First-principles data

formula, space group, functional, result
Hf₆CO, #12, r2SCAN meta-GGA, elastic tensor component C46 -33.6 GPa
MoCo, P4/mmm, DFT (PBEsol), volume per atom 12.5 Å³ per atom